Computed values

Formula	Symmetry	Method	Heat of formation [eV/atom]
Rb2ZrTe3O12	R-3m	r2SCAN	-1.8